With HSE06, we obtain for monoclinic Sc$_4$As$_2$Se$_3$ (C2/m, #12) (+3% [010] uniaxial strain) a maximum distance from As to its first-shell neighbors of 2.671 Å and a mean lateral strain ε$_{lat}$ of -0.670 %.